At the r2SCAN fit to orders level, Zn<sub>3</sub>Fe<sub>2</sub>SiS<sub>8</sub> (Aem2, no. 39) (transition: Curie) shows a T<sub>C</sub>^MFA (total-energy mapping) of 1514 K, a paramagnetic Curie temperature θ<sub>p</sub> by total-energy mapping of magnetic orders of -2524 K and a magnon band width W<sub>mag</sub> (fit to spin configurations) of 202 meV.